Simulation summary

compound	space group	system	method	remark	result
CrB-type NbB	Cmcm	-	DFT-LDA	-	density of states within about 0.2 eV of the Fermi level 0.245 states/eV per atom; mean Fermi velocity 5.858 10⁵ m/s
Au5Zn	P-62m	-1.5% [0001] uniaxial strain	GGA-PBEsol	-	density of states within about 0.2 eV of the Fermi level 0.275 states/eV per atom; energy relative to the unstrained cell 1.204 meV/atom; uniaxial stress, positive in tension -1.102 GPa
Sc5Ru4Rh	P4/mmm	-	optB86b-vdW	-	density of states within about 0.2 eV of the Fermi level 0.793 states/eV per atom
ordered Zr1.5Ti1.5Ga	P-6m2	-	r²SCAN-L	doubtful: the average over energy may be far from the value at the Fermi level itself, and can even change the other way	density of states within about 0.2 eV of the Fermi level 0.854 states/eV per atom